Computed values

With r2SCAN meta-GGA, we obtain for CrGeAsO (Pmc21) a volume of 16.6 Å³ per atom. With rev-vdW-DF2, we obtain for W₂Ca₃O₃N₄ (Cmc2₁) a volume of 12.8 Å³ per atom.